Simulation summary

With r2SCAN+rVV10, we obtain for the orthorhombic SiSe2(010)/tetragonal AgAlSe2(101) interface a work of separation of 0.317 J m⁻², a minimum interfacial distance of 2.78 angstrom and an interface dipole potential step ΔV of -0.562 eV.